DFT results

## O3 Pd1 Se1 (C2/m, #12), C_O defect, 4i site, fractional coordinates 0.11, 0, 0.87, in equilibrium with the competing phases the host would decompose into
r²SCAN+rVV10 with HSE06 band edges results
formation energy at the VBM for charge state +1: 4.98 eV
formation energy at the VBM for charge state 0: 4.61 eV
formation energy at the VBM for charge state -1: 5.91 eV
formation energy at the VBM for charge state -2: 8.10 eV

## monoclinic AgSbS2 (C2/c, #15), V_Sb defect, at the defect's most favorable μ limit
r²SCAN with HSE06 band edges results
remark: further charges may be stable
formation energy at the VBM for charge state +1: 0.62 eV
formation energy at the VBM for charge state -1: 2.00 eV
formation energy at the VBM for charge state -3: 4.46 eV